AlTiN2 in P4/mmm, neutral N vacancy, site 1b at 0 0 0.5, N-rich by r2SCAN → formation energy before relaxation 3.43 eV, net magnetic moment change Δμ 0.0 Bohr magnetons
NbPtB in Cmcm, (010) surface, ending in Pt over Nb by r2SCAN → surface energy σ 2.43 J m⁻²
SrGa<sub>2</sub>O<sub>4</sub> in P2<sub>1</sub>/c, No. 14, point defect Si<sub>Ga</sub>, 4e site (0.22, 0.56, 0.37) by HSE06 (remark: further charges may be stable) → (+1/0) CTL above the VBM 4.88 eV, (+1/0) CTL below the CBM 0.05 eV
AgBO<sub>2</sub> in Cc, No. 9 by r2SCAN with spin–orbit coupling → Seebeck coefficient S of the undoped material at 900 K -210 μV K⁻¹
Hf3TiO8 in I-42m by Miller's rule for second-harmonic generation (r2SCAN's χ⁽²⁾, scaled to HSE06's gap) → effective NLO coefficient at 1064 nm for optimised phase-matching angles 0.96 pm/V
Y<sub>4</sub>Ag<sub>3</sub>Au (104) surface in P4/mmm, No. 123, top layer Y<sub>4</sub>Ag<sub>3</sub>Au, then Y<sub>4</sub>Ag<sub>3</sub>Au by r2SCAN → outward displacement of the outermost Y atoms relative to the slab centre 0.00 angstrom, outward displacement of the outermost Au atoms relative to the slab centre -0.40 angstrom
CaGa<sub>2</sub>As<sub>2</sub> (10-14) surface in R-3m, No. 166 by r2SCAN+rVV10 → surface energy σ 0.66 J m⁻²
CaZrTiPt2 in I-4m2 by rVV10 → DOS near E<sub>F</sub> (about ±0.2 eV) 0.604 states/eV per atom
La<sub>2</sub>Co<sub>2</sub>SiC in Immm, No. 71 by r2SCAN → logarithmic derivative of the magnetic moment with respect to volume 5.72, bulk modulus (K) 95.4 GPa
Cs<sub>2</sub>Ac<sub>2</sub>ZrSe<sub>6</sub> in C2/m, No. 12, point defect Hf<sub>Ac</sub>, under the most favorable growth conditions for the defect by r2SCAN+rVV10 with HSE06 band edges (remark: further charges may be stable) → formation energy (charge +2, Fermi level at VBM) -1.59 eV, formation energy (charge +1, Fermi level at VBM) -1.60 eV, formation energy (charge 0, Fermi level at VBM) 0.72 eV
ZrMoN<sub>2</sub> in P-6m2, No. 187 by r2SCAN → average volume per atom 11.1 A^3/atom
monolayer GaTe on a Ta(110) electrode by r2SCAN+rVV10 (remark: the sheet didn't stay whole) → rigid work of separation 2.043 J m⁻², sheet-to-surface distance 2.463 angstrom, contact work function 4.949 eV, vacuum level with the sheet relative to that without it -0.532 eV
Ag<sub>2</sub>CdSnTe<sub>4</sub> in I-42m, No. 121, holes by r2SCAN with spin–orbit coupling (remark: The undoped crystal's own electrons and holes change the coefficient by 10 μV/K or more up to 10¹⁹ per cm³ at 300 K, up to 10¹⁹ at 600 K and up to 10²⁰ at 900 K, and the second set's often at heavier doping and lower temperature too. Those values, of which some even have their sign reversed, hang on the gap, and on giving electrons and holes the same relaxation time. r2SCAN usually makes a gap too narrow. HSE06 gives these bands a gap of 0.38 eV) → thermoelectric power (TEP) at 900 K with doping of 1e+18 per cubic centimetre -62 μV K⁻¹, thermoelectric power (TEP) at 900 K with doping of 1e+19 per cubic centimetre -6 μV K⁻¹, thermoelectric power (TEP) at 900 K with doping of 1e+20 per cubic centimetre 191 μV K⁻¹, thermoelectric power (TEP) at 900 K with doping of 1e+21 per cubic centimetre 102 μV K⁻¹
Mg<sub>2</sub>C<sub>3</sub> in C2/m, No. 12 by r2SCAN → mass per unit volume 2.59 g/cc, energy relative to the most stable decomposition products 112 meV/atom, cohesive energy 5.14 eV per atom; vs lab value: density = 2.58 g/cm³ (β, monoclinic)
C<sub>6</sub>H<sub>8</sub>FNO<sub>2</sub> in P4<sub>1</sub>, No. 76 by r2SCAN+rVV10 → electric field gradient (EFG) V<sub>zz</sub> at nitrogen nuclei -8.00 ×10²¹ V/m², η<sub>Q</sub>(N) 0.55, magnitude of C<sub>Q</sub>(N) 3.95 MHz, maximum nitrogen nuclear quadrupole resonance (NQR) frequency 3.51 MHz, electric field gradient (EFG) V<sub>zz</sub> at fluorine nuclei 27.2 ×10²¹ V/m², η<sub>Q</sub>(F) 0.04
LaSiP<sub>3</sub> in P2<sub>1</sub>/c, No. 14, T/K = 300 by r2SCAN → median MFP of heat-carrying phonons 55 nm, median speed of heat-carrying phonons 2.6 km/s, median heat-carrier lifetime 20 ps
TaNbMoMn in F-43m by r2SCAN → calculated band gap 0.00 eV
Y<sub>3</sub>Pd<sub>2</sub>Ga<sub>7</sub> in Cmmm, No. 65 by r2SCAN → interband ε<sub>2</sub> at 0.5 eV 44, interband ε<sub>2</sub> at 0.75 eV 45, interband ε<sub>2</sub> at 1 eV 42, interband ε<sub>2</sub> at 1.25 eV 41, interband ε<sub>2</sub> at 1.5 eV 35, interband ε<sub>2</sub> at 2 eV 19
high-pressure clinoenstatite (MgSiO3) in C2/c, Si vacancy by HSE06 → (−3/−4) CTL above the VBM 4.09 eV, (−3/−4) CTL below the CBM 2.55 eV
LiAsF<sub>6</sub> in R-3, No. 148, point defect S<sub>F</sub>, under the most favorable growth conditions for the defect by r2SCAN with HSE06 band edges (remark: further charges may be stable) → E<sub>form</sub> (E<sub>F</sub> at midgap) 2.62 eV
amorphous Sb40Se52Te8 by r2SCAN+rVV10 (remark: a learned potential made the glass; this method failed its lab check; its conductivities tend to be low) → thermal conductivity at 100 K from Allen-Feldman theory 0.159 W m-1 K-1, thermal conductivity at 150 K from Allen-Feldman theory 0.171 W m-1 K-1, thermal conductivity at 200 K from Allen-Feldman theory 0.175 W m-1 K-1, thermal conductivity at 250 K from Allen-Feldman theory 0.177 W m-1 K-1, thermal conductivity at 400 K from Allen-Feldman theory 0.180 W m-1 K-1, thermal conductivity at 500 K from Allen-Feldman theory 0.181 W m-1 K-1
KV<sub>3</sub>O<sub>7</sub> in Pmmn, No. 59 by r2SCAN → formation energy per atom -2.57 eV per atom
Cs3TaO3(O2) in Cm by r2SCAN → net magnetic moment μ 0.00 μB per atom
Hf<sub>2</sub>Pd<sub>2</sub>Cu<sub>2</sub>InAl in P-4m2, No. 115 by r2SCAN → mean net atomic charge of Hf from Bader analysis 1.63 e, mean net atomic charge of Pd from Bader analysis -1.57 e, mean net atomic charge of Cu from Bader analysis -0.70 e, mean net atomic charge of In from Bader analysis 0.06 e, mean net atomic charge of Al from Bader analysis 1.23 e